Calculated properties

DFT (r²SCAN) predicts that V₂F₇ (space group Imma) (start: r²SCAN) has an Eg (r2SCAN starting point of G0W0) of 0.55 eV.